DFT results

- ZnGaBS4 (I-4), temperature: 300, doping: 19: r2SCAN electron conductivity effective mass at 300 K and a carrier concentration of 10¹⁹ cm⁻³ 0.30 m_0, Nv*K* for 10¹⁹ electrons/cm³ at T = 300 K 1.5, peak thermoelectric power factor (PF) for electrons along the most favorable axis at 300 K with a constant relaxation time of 10 fs 6.5 μW/(cm K²), hole conductivity effective mass at 300 K and a carrier concentration of 10¹⁹ cm⁻³ 1.34 m_0, p-type complexity factor Nv*K* at 300 K and p = 10¹⁹ cm⁻³ 5.4, (S²σ)_max for hole doping along the highest-PF axis (CRTA, τ = 10 fs, T = 300 K) 28.7 μW/(cm K²)